Computed values

In₅CoSr in #123 by DFT-r2SCAN => cell volume (Z = 1) 167.2 Å³, volume per atom 23.88 Å³
TiCo₂Si₂ in #139 by r2SCAN+SOC => volume of the unit cell 125.6 Å³, number of atoms in the cell 10
CdPd₃ in #221 by DFT-r2SCAN => conventional cell volume 63.85 Å³, number of formula units Z 1, volume per atom 15.96 Å³
Ti₈ON₄ in #115 by DFT-r2SCAN => conventional cell volume (Z = 1) 149.6 Å³